Simulation summary

* RbNaTiS3 in Cmcm, #63: r²SCAN+rVV10 splitting of the top two valence bands 0.00 eV